Calculated properties

| Formula | Symmetry | Theory | Remark | Energy of formation [eV per atom] |
|---|---|---|---|---|
| Sc₂HfIr₃ | P4/mmm | DFT-LDA | doubtful: it includes the strain energy of another functional's geometry | -1.01 |